Computed values

According to DFT-HSE06, N on S's site in GeSiS4 in I-4 has a (1+/0) level relative to the valence band maximum of 0.39 eV, a (1+/0) level's depth below the conduction band minimum of 3.19 eV, a (0/1-) level relative to the valence band maximum of 1.17 eV and a (0/1-) level's depth below the conduction band minimum of 2.41 eV. At the DFT-HSE06 level, the (Ca_Al–V_Al) defect complex in α-Al2O3 in R-3c (remark: Ca_Al–v_Al(-1) can rearrange into a lower defect; Ca_Al–v_Al can rearrange into a lower defect) shows a (1-/2-) level relative to the valence band maximum of 1.66 eV and a (1-/2-) level's depth below the conduction band minimum of 6.44 eV. According to DFT-HSE06, Se vacancy in AgAl3As2Se2 in P-4m2 has a (2+/0) level relative to the valence band maximum of 0.31 eV, a (2+/0) level's depth below the conduction band minimum of 1.75 eV, a (0/1-) level relative to the valence band maximum of 1.19 eV, a (0/1-) level's depth below the conduction band minimum of 0.87 eV, a (1-/2-) level relative to the valence band maximum of 1.81 eV and a (1-/2-) level's depth below the conduction band minimum of 0.25 eV. According to DFT-HSE06, Mg_In in In3GaO6 in Ia-3 has a (1+/1-) level relative to the valence band maximum of 1.08 eV and a (1+/1-) level's depth below the conduction band minimum of 1.67 eV. According to DFT-HSE06, Ca_Ag in AgNO3 in R3c (remark: further charges may be stable) has a (1+/0) level relative to the valence band maximum of 2.87 eV and a (1+/0) level's depth below the conduction band minimum of 0.71 eV. At the r²SCAN+rVV10 with HSE06 band edges level, Be_Al in wurtzite AlSb in P63mc shows a (0/1-) level relative to the valence band maximum of 0.05 eV and a (0/1-) level's depth below the conduction band minimum of 1.59 eV. According to DD-RSH-CAM, S on Ga's site in hexagonal Ga2S3 in P61 (site 6a at 0.02 0.36 0.66) (remark: further charges may be stable) has a (2+/1+) level relative to the valence band maximum of 0.08 eV, a (2+/1+) level's depth below the conduction band minimum of 3.43 eV, a (1+/1-) level relative to the valence band maximum of 1.43 eV, a (1+/1-) level's depth below the conduction band minimum of 2.08 eV, a (1-/2-) level relative to the valence band maximum of 2.33 eV and a (1-/2-) level's depth below the conduction band minimum of 1.18 eV. At the DFT-HSE06 level, Al_Sn in tetragonal SrSnO3 (remark: further charges may be stable) shows a (0/1-) level relative to the valence band maximum of 0.78 eV and a (0/1-) level's depth below the conduction band minimum of 2.70 eV. According to DFT-HSE06, O_Te in Bi2Te3 in C2/m (Wyckoff site 4i, x = 0.36, y = 0, z = 0.5) has a (2+/0) level relative to the valence band maximum of 0.11 eV and a (2+/0) level's depth below the conduction band minimum of 0.43 eV. At the r²SCAN with HSE06 band edges level, P_S in Ga3Al2P3S3 in Pmm2 (Wyckoff site 2h, x = 0.5, y = 0.34, z = 0.73) (remark: further charges may be stable) shows a (0/1-) level relative to the valence band maximum of 0.96 eV and a (0/1-) level's depth below the conduction band minimum of 1.71 eV. According to r²SCAN with HSE06 band edges, N_O in Li8Nb2O9 in P-1 (Wyckoff site 2i, x = 0.1, y = 0.38, z = 0.66) (remark: further charges may be stable) has a (3+/2+) level relative to the valence band maximum of 1.15 eV, a (3+/2+) level's depth below the conduction band minimum of 3.79 eV, a (2+/0) level relative to the valence band maximum of 1.86 eV, a (2+/0) level's depth below the conduction band minimum of 3.08 eV, a (0/1-) level relative to the valence band maximum of 2.00 eV and a (0/1-) level's depth below the conduction band minimum of 2.94 eV. According to DFT-HSE06, La_Ca in monoclinic double perovskite Sr2CaMoO6 (remark: further charges may be stable) has a (2+/1+) level relative to the valence band maximum of 0.78 eV and a (2+/1+) level's depth below the conduction band minimum of 3.00 eV. At the DFT-HSE06 level, P vacancy in chalcopyrite CdGeP2 in I-42d shows a (1+/0) level relative to the valence band maximum of 0.50 eV, a (1+/0) level's depth below the conduction band minimum of 1.17 eV, a (0/1-) level relative to the valence band maximum of 0.76 eV and a (0/1-) level's depth below the conduction band minimum of 0.91 eV. According to DFT-HSE06, V_N in C6H7N3O3 in P212121 (Wyckoff position 4a (0.19, 0.93, 0.87)) has a (1+/0) level relative to the valence band maximum of 0.76 eV, a (1+/0) level's depth below the conduction band minimum of 4.45 eV, a (0/1-) level relative to the valence band maximum of 3.74 eV and a (0/1-) level's depth below the conduction band minimum of 1.47 eV. According to r²SCAN+rVV10 with HSE06 band edges, Se on Zn's site in CdZnSe2 in I-42d has a (2+/1+) level relative to the valence band maximum of 0.18 eV, a (2+/1+) level's depth below the conduction band minimum of 1.72 eV, a (1+/0) level relative to the valence band maximum of 0.54 eV, a (1+/0) level's depth below the conduction band minimum of 1.36 eV, a (0/1-) level relative to the valence band maximum of 1.70 eV and a (0/1-) level's depth below the conduction band minimum of 0.21 eV. At the r²SCAN with HSE06 band edges level, V_O in BaBi2O6 in P-31m shows a (2+/1+) level relative to the valence band maximum of 1.75 eV, a (2+/1+) level's depth below the conduction band minimum of 1.06 eV, a (1+/0) level relative to the valence band maximum of 2.11 eV, a (1+/0) level's depth below the conduction band minimum of 0.71 eV, a (0/1-) level relative to the valence band maximum of 2.76 eV and a (0/1-) level's depth below the conduction band minimum of 0.06 eV.